We ran HSE06+D3(BJ) on CaAl$_2$S$_4$ (calcium aluminum sulfide) (space group R-3m, no. 166) and found that its unit cell volume (hexagonal axes, 21 atoms) is 448.6 Å³ and its volume per atom is 21.36 Å³.
We ran DFT (PBEsol) on Pd4AgAuSn2 (space group P4/nmm) and found that its unit cell volume (16 atoms) is 262.2 Å³.
We ran DFT (r2SCAN) on La2CoC (space group Pmmn) and found that its unit cell volume is 184.8 Å³ and its number of formula units Z is 2.
When LN-type ZnSnO$_3$ is calculated with DFT (PBEsol), the unit cell volume (hexagonal axes) is 337.0 Å³ and the number of atoms in the cell is 30.
When MnGe (space group P63/mmc) is calculated with DFT (r2SCAN), the unit cell volume (4 atoms) is 65.16 Å³.
We ran DFT (LDA) on Fe3GaCd2 (space group P4/mmm) (remark: doubtful: it relaxed to a cell whose proportions differ from the given one's by over 8%) and found that its unit cell volume (6 atoms) is 80.84 Å³.
We ran r²SCAN+U on CsCrF3 (space group P3121) and found that its unit cell volume (15 atoms) is 248.2 Å³ and its volume per atom is 16.55 Å³.
When In$_4$AlSb$_5$ (indium aluminum antimonide) (space group I-4, no. 82) is calculated with PET-MAD-S 1.6 (machine-learned potential), the unit cell volume (20 atoms) is 675.9 Å³.
We ran rSCAN on the Sc-Hf-Ir-Cu compound ScHfIrCu (space group F-43m, no. 216) and found that its unit cell volume is 271.1 Å³, its number of atoms in the cell is 16 and its volume per atom is 16.94 Å³.
We ran PET-MAD-S 1.6+D3(BJ) (machine-learned potential) on AlB$_7$N$_8$ (space group Cm, no. 8) and found that its unit cell volume (Z = 2) is 303.6 Å³ and its volume per atom is 9.489 Å³.
We ran r²SCAN+SOC on Ti2AgAl3 (space group Cmmm) and found that its unit cell volume is 192.4 Å³, its number of formula units Z is 2 and its volume per atom is 16.03 Å³.
We ran PET-MAD-S 1.6 (machine-learned potential) on NiAs-type MgS and found that its unit cell volume is 70.86 Å³ and its number of formula units Z is 2.
When Hg$_2$SeTe (space group P4/mmm, no. 123) is calculated with DFT (PBEsol), the unit cell volume (4 atoms) is 100.4 Å³ and the volume per atom is 25.10 Å³.
When ScB$_7$N$_8$ (space group Imm2, no. 44) is calculated with rev-vdW-DF2, the unit cell volume is 308.4 Å³ and the number of atoms in the cell is 32.
We ran DFT (r2SCAN) on Sc3CoSb2 (space group Pnma) and found that its unit cell volume is 510.7 Å³ and its number of formula units Z is 4.
When Ga$_5$Ge (gallium germanide) (space group Cmmm, no. 65) is calculated with DFT (r2SCAN), the unit cell volume (12 atoms) is 218.4 Å³ and the volume per atom is 18.20 Å³.
When the W-Ir-Al compound W$_6$IrAl (space group Pm-3, no. 200) is calculated with HSE12, the unit cell volume is 122.4 Å³ and the number of formula units Z is 1.
We ran DFT (PBE) on Ti$_3$CoSi$_8$ (titanium cobalt silicide) (space group Pm-3m, no. 221) and found that its unit cell volume is 198.5 Å³, its number of formula units Z is 1 and its volume per atom is 16.54 Å³.
We ran DFT (PBEsol) on A15 V$_3$Si and found that its unit cell volume (Z = 2) is 100.6 Å³.
When BSi2N (space group Pmm2) is calculated with DFT (PBEsol), the unit cell volume (4 atoms) is 43.46 Å³.
When the Ta-In compound TaIn (space group Pm-3m, no. 221) is calculated with PET-MAD-S 1.6 (machine-learned potential), the unit cell volume is 38.67 Å³, the number of atoms in the cell is 2 and the volume per atom is 19.34 Å³.
When NaZnP (sodium zinc phosphide) (space group P4/nmm, no. 129) is calculated with hybrid DFT (HSE06), the unit cell volume is 113.3 Å³ and the number of atoms in the cell is 6.
We ran DFT (PBEsol) on CeHg3 (space group P63/mmc) and found that its unit cell volume is 190.4 Å³ and its number of formula units Z is 2.
When Sn$_2$GeSi$_9$ (space group P3m1, no. 156) is calculated with OFR2, the unit cell volume (12 atoms) is 266.4 Å³.